Simulation summary

cubic Na6AuTe2F in Fm-3m / DFT (PBE) / formation energy per atom: -1.03 eV per atom
orthorhombic RbBi3O4F2 in Amm2 / DFT (r2SCAN) / ρ_calc: 7.28 g/cm³ / energy relative to competing phases: 110 meV per atom / atomization energy per atom: 3.76 eV per atom
tetragonal ordered Hf0.75Zr0.25N in P4/mmm / PET-OMAD-S (machine-learned potential) / elastic modulus C44: 112.1 GPa / ν_VRH: 0.257 / polycrystalline longitudinal sound velocity: 6.128 km/s / speed of sound (shear waves, polycrystal): 3.505 km/s / Debye temperature Θ_D from the average sound velocity: 514.1 K
orthorhombic Li2NH (lithium imide) in Pnma / DFT (r2SCAN) / theoretical band-gap energy: 2.80 eV